Simulation summary

At the GGA-PBEsol level, Pt5Ge in C2/m shows a density of states within about 0.2 eV of the Fermi level of 0.894 states/eV per atom, a shear modulus (Hill average) of 46.68 GPa, a Young's modulus (Hill average) of 131.7 GPa, a Poisson's ratio (Hill average) of 0.411, a longitudinal speed of sound in a polycrystal of 4.008 km/s and a transverse speed of sound in a polycrystal of 1.557 km/s.
At the GGA-PBEsol level, PtNiGeSi in Pmm2 (at 5 GPa) shows a density of states within about 0.2 eV of the Fermi level of 0.240 states/eV per atom and a mean Fermi velocity of 6.349 10⁵ m/s.
At the optB88-vdW level, AlNiCoNb in F-43m (+1% uniaxial strain along [111]) shows a density of states within about 0.2 eV of the Fermi level of 0.990 states/eV per atom, a mean Fermi velocity of 2.159 10⁵ m/s, a spin polarisation near the Fermi level of -25.91 % and a largest spin moment on one atom of 0.561 μB.
At the LAK level, AuPt2Sc in P4/mmm shows a density of states within about 0.2 eV of the Fermi level of 0.182 states/eV per atom and a mean Fermi velocity of 4.073 10⁵ m/s.
According to r²SCAN, VTl2F6 in Fm-3m (+1.6% uniaxial strain along [111], other dimensions held) (remark: doubtful: the cells may be in different spin or electronic states, so their differences needn't come from the stated change) has a density of states within about 0.2 eV of the Fermi level of 0.593 states/eV per atom, a largest spin moment on one atom of 0.872 μB and an energy relative to the unstrained cell of -8.104 meV/atom.
At the r2SCAN+rVV10 level, Tl2AsBi in I-42d shows a density of states within about 0.2 eV of the Fermi level of 0.136 states/eV per atom.
At the r2SCAN+rVV10 level, a (11-20) slab of Ni2CoTi2Si4 in P3m1 (3.8 Å film) shows a density of states within about 0.2 eV of the Fermi level of 0.688 states/eV per atom.
According to SCAN, NiCu2 in P-3m1 (+1.5% uniaxial strain along [11-20]) has a density of states within about 0.2 eV of the Fermi level of 0.573 states/eV per atom and a mean Fermi velocity of 4.959 10⁵ m/s.
According to TM, InPdBa in C2/m has a density of states within about 0.2 eV of the Fermi level of 0.677 states/eV per atom.
According to optPBE-vdW, Ti3Sc2N4 in P-3m1 (+1% biaxial strain in the (0001) plane) has a density of states within about 0.2 eV of the Fermi level of 0.484 states/eV per atom, an energy relative to the unstrained cell of 2.919 meV/atom and a mean in-plane stress, positive in tension of 4.371 GPa.
At the r²SCAN level, MoWTiTa in F-43m shows a density of states within about 0.2 eV of the Fermi level of 1.171 states/eV per atom, a mean Fermi velocity of 5.280 10⁵ m/s, a Drude plasma energy (mean over directions) of 8.004 eV and a resistivity times mean free path, ρλ (mean over directions) of 4.843 10⁻¹⁶ Ω m².
At the LDA level, Ru7Rh in P-6m2 shows a density of states within about 0.2 eV of the Fermi level of 0.831 states/eV per atom.